Crystal	Space group	Method	Remark	Result
PtAl<sub>4</sub>	No. 68	MACE-MPA-0 (machine-learned potential)	-	conventional cell volume (20 atoms) 360.0 Å³; volume per atom 18.00 Å³
NaIn<sub>7</sub>Sb<sub>7</sub>	No. 156	r²SCAN+rVV10	-	conventional cell volume (30 atoms) 1005 Å³
HfRh<sub>5</sub>	No. 65	MACE-MPA-0 (machine-learned potential)	-	conventional cell volume 179.2 Å³; number of formula units Z 2
MnFe<sub>2</sub>Co	No. 166	MACE-MPA-0 (machine-learned potential)	-	conventional cell volume (hexagonal axes, 12 atoms) 133.9 Å³
rock-salt yttrium monoselenide	No. 225	rSCAN	-	conventional cell volume 190.5 Å³; number of atoms in the cell 8; volume per atom 23.81 Å³
BaBi	No. 187	DFT-PBEsol	-	conventional cell volume 175.5 Å³; number of atoms in the cell 4
Zn<sub>4</sub>TeSeCl<sub>4</sub>	No. 12	HSE06+D3(BJ)	doubtful: it relaxed to a cell whose proportions differ from the given one's by over 8%	conventional cell volume 418.4 Å³; number of atoms in the cell 20
SnSi<sub>2</sub>	No. 191	DFT-r2SCAN	-	conventional cell volume (3 atoms) 60.77 Å³; volume per atom 20.26 Å³
Rh<sub>2</sub>Ga<sub>3</sub>	No. 164	DFT-PBE	-	conventional cell volume 79.70 Å³; number of formula units Z 1
VCrC	No. 156	DFT-r2SCAN	-	conventional cell volume 30.78 Å³; number of atoms in the cell 3; volume per atom 10.26 Å³
K<sub>6</sub>ZnTe<sub>4</sub>	No. 186	DFT-PBE	-	conventional cell volume (22 atoms) 885.4 Å³
LuReB<sub>4</sub>	No. 65	DFT-r2SCAN	-	conventional cell volume (Z = 4) 241.0 Å³; volume per atom 10.04 Å³